Computed values

Compound & Space group & Method & Result \\
\hline
CsSr2LaRu4Ir4Si4As4 & P4mm & r²SCAN & cell volume (Z = 1) 396.2 Å³ \\
Ti3Al5 & P4/mmm & PET-OMAD-S (machine-learned potential) & unit cell volume 124.8 Å³; number of atoms in the cell 8 \\
Ba2AgAu & P3m1 & GGA-PBEsol & cell volume V (Z = 1) 164.4 Å³ \\
Zr2Te & Cmcm & GGA-PBEsol & unit cell volume (Z = 4) 258.4 Å³ \\